First-principles data

Crystal  Space group  Case  Method  Result
WMoSe4  P-6m2  Se vacancy, site 2i at 2/3 1/3 0.37  DD-RSH-CAM  (−/0) level relative to the valence band maximum 0.77 eV; (−/0) level's depth below the conduction band minimum 0.64 eV
ErScO₂Se  P2₁/m  -  r2SCAN  electron effective mass in a direction tilted 9 degrees from the c axis 0.60 m_0; electron effective mass at 9° from the normal to the bc plane 0.98 m_0; electron effective mass m_e* along the b direction 1.1 m_0
BiAgSeS  P3m1  -  AM05  theoretical bandgap 0.20 eV
C₁₀H₁₃Cl₃S₂Se  P1̄  -  r2SCAN+rVV10  barycentre of the filled part of the Cl 3p band referenced to the valence band edge E_v -2.68 eV
Ag₂HgPbSe₂Te₂  Fmm2  -  vdW-DF3-opt1  density of states within about 0.2 eV of the Fermi energy 0.362 states/eV per atom
AlB2-type NbB2  P6/mmm  -  GW (G0W0 from PBE)  density of states within about 0.2 eV of the Fermi energy 0.341 states/eV per atom; Fermi velocity averaged over the Fermi surface 8.511 10⁵ m/s
Ca11Fe2N10  Cm  -  r2SCAN  shear modulus 30.5 GPa; Young modulus 77.9 GPa; Poisson's ratio ν 0.28; mass density 2.87 g/cc; modulus of hydrostatic compression 57.2 GPa; universal anisotropic index 0.85
MgMn₃Fe₃P₄  P6̄m2  -  r2SCAN  compression modulus 174 GPa